Computed values

PET-MAD-S 1.6 (machine-learned potential) predicts that the Pd-Zn compound Pd5Zn in P-62m, no. 189 has a unit cell volume (6 atoms) of 87.93 Å³. HSEsol predicts that Pd2AuSn in P4/mmm (remark: doubtful: it relaxed to a cell whose proportions differ from the given one's by over 8%) has a unit cell volume of 65.14 Å³ and a number of formula units Z of 1.